Computed values

HSE06 with spin–orbit coupling predicts that Ag2Se (space group Pnma) has a undoped carriers of each sign (300 K) of 8.9e+16 per cm³, a undoped carriers of each sign (600 K) of 4e+18 per cm³ and a undoped carriers of each sign (900 K) of 1.8e+19 per cm³.